DFT results

Task: estimate the r²SCAN+rVV10 result for a CsCl-type HoHg (100)/cubic CaO (100) stack.
Answer: shortest film–substrate distance 2.40 Å and interfacial dipole shift 3.04 eV

Q: What does DD-RSH-CAM give for Sn_In in orthorhombic As4Ca3In2 (Pnnm, #58)?
A: The (+1/0) level relative to the valence band maximum is 0.95 eV and the (+1/0) level's depth below the conduction band minimum is 0.00 eV.

Q: What does hybrid DFT (HSE06) give for Va_Sn in tetragonal PtRuSn2Ta2 (I-42d, #122)?
A: The (+2/+1) level relative to the valence band maximum is 0.46 eV, the (+2/+1) level's depth below the conduction band minimum is 0.99 eV, the (+1/0) level relative to the valence band maximum is 0.62 eV, the (+1/0) level's depth below the conduction band minimum is 0.83 eV, the (0/−1) level relative to the valence band maximum is 0.83 eV and the (0/−1) level's depth below the conduction band minimum is 0.61 eV.

Q: What does DFT (r2SCAN) give for PdPt5B2 (Immm) (on the lattice of PdNi5B2)?
A: The compression modulus is 831 GPa.

Q: What does hybrid DFT (HSE06) give for tetragonal Au2CaO4 (I41/amd, #141)?
A: The highest principal lattice thermal conductivity at 300 K from the Peierls–Boltzmann equation with the HSE06 hybrid functional is 14.54 W/(m K).

Q: What does vdW-DF-cx give for monoclinic GeReS2Te (P21/c, #14)?
A: The volume is 21.7 Å3/atom.

Q: What does hybrid DFT (HSE06) give for tetragonal Br2ClIn2K (I4/mmm, #139)?
A: The calculated lowest direct band-gap energy E_dir is 2.385 eV, the hole effective mass (harmonic mean over directions) is 0.394 m_0, the Hill-averaged shear modulus GH is 6.29 GPa, the Young's modulus (Voigt–Reuss–Hill average) is 16.71 GPa, the C11 is 25.39 GPa and the C12 is 17.21 GPa.

Task: estimate the r²SCAN+rVV10 result for triclinic Sn2Te3 (P-1, #2).
Answer: stiffness matrix element C45 0.3 GPa, stiffness matrix element C46 0.9 GPa and stiffness matrix element C56 -3.5 GPa

Q: What does PBEsol+DMFT at 600 K give for ilmenite-type MnGeO3 (R-3)?
A: The magnetic-ion character at the poorer band edge in DMFT, set to 0 if gapless or if a wide band determines the gap is 0.00 %.

Q: What does DFT (r2SCAN) give for orthorhombic LaPt10Sr (Pmmm, #47)?
A: The reflectance (λ = 450 nm) is 58 %, the reflectance (λ = 550 nm) is 65 %, the reflectance (λ = 633 nm) is 64 % and the reflectance (λ = 650 nm) is 63 %.

Q: What does r²SCAN+U give for triclinic GaMn2O6Zn (P1, #1) (temp. 600 K)?
A: The median mean free path of heat carriers is 22 nm, the thermal-conductivity-weighted median phonon group velocity is 3.7 km/s and the median relaxation time τ of the heat carriers is 5.3 ps.

Task: estimate the DFT (r2SCAN) result for orthorhombic B6Er2Re (Pbam, #55).
Answer: reflectance (λ = 450 nm) 42 %, reflectance (λ = 550 nm) 41 %, reflectance (λ = 633 nm) 40 % and reflectance (λ = 650 nm) 40 %

Task: estimate the DFT (r2SCAN) result for V5Ru6As (Immm).
Answer: vanadium 3d occupation number per atom 3.8, occupied V 3d band centre relative to EF -2.41 eV, ruthenium 4d occupation number per atom 7.3, occupied Ru 4d band centre relative to EF -3.19 eV, arsenic 4s occupation number per atom 1.5 and occupied As 4s band centre relative to EF -12.95 eV

Q: What does hybrid DFT (HSE06) give for Sr2CrNbO6 (C2/m) (remark: not the ground state)?
A: The volume is 12.2 Å3/atom.

Task: estimate the PET-OMAD-S (machine-learned potential) result for orthorhombic indium orthoarsenate (InAsO4) (Cmmm, #65) (remark: without LO-TO splitting).
Answer: highest phonon wavenumber at q = 0 (without LO–TO splitting) 758 1/cm

Q: What does DFT (PBEsol) give for tetragonal Ga2InTi3 (P4/mmm, #123)?
A: The min. optical phonon freq. at Γ (imag. as negative) is 88.91 1/cm, the phonon-limited in-plane resistivity ρab at 300 K is 12.84 μΩ·cm, the phonon-limited resistivity along the c axis at 300 K is 53.69 μΩ·cm, the total EPC strength λ is 0.264 and the electronic mean free path ℓ at 300 K is 7.043 nm.

Q: What does hybrid DFT (HSE06) give for orthorhombic Cl4Cu2KTl (100) (I222, #23) (slab thickness = 11.0 Å)?
A: The calculated lowest direct band-gap energy E_dir is 3.860 eV.

Q: What does r²SCAN+rVV10 give for rhombohedral Br3H4NSn (R3, #146)?
A: The enthalpy of formation is -0.75 eV atom⁻¹.

Q: What does r²SCAN+SOC give for triclinic C12H18Cl2N2PdS (P-1, #2)?
A: The energy separation of the spin-split valence bands is 0.00 meV, the valence-band spin-splitting strength αv is 0.00 eV Å, the spin splitting of the conduction band is 0.00 meV and the CB spin-splitting coefficient α is 0.00 eV Å.

Q: What does r²SCAN+U give for Li5WO5 (C2/m)?
A: The closest Li–O contact distance is 1.90 Å and the closest W–O contact distance is 1.91 Å.

Task: estimate the DFT (r2SCAN) result for monoclinic AlO4Ru (P21/c, #14) (temp. 600 K).
Answer: κph ∥ a 10 W/(m K), lattice thermal conductivity κl in the b direction 10 W/(m K) and lattice part of the thermal conductivity along c 12 W/(m K)

Task: estimate the PBEsol+DMFT at 600 K with J = 0.7 eV and a fixed double counting result for orthorhombic FeSiTi (Pnma, #62) (j: 0.7, double counting: fixed, bands: pbesol, kelvin: 600).
Answer: magnetic-ion character at the poorer band edge in DMFT, set to 0 if gapless or if a wide band determines the gap 0.00 %

Task: estimate the r²SCAN+rVV10 result for orthorhombic GaIrLa2 (001) (Amm2, #38).
Answer: E_surf 0.87 J/m2

Q: What does r²SCAN+rVV10 give for Tb6FeSb2 (P-62m)?
A: The antimony 5p occupation number per atom is 3.8 and the occupied Sb 5p band centre relative to EF is -3.06 eV.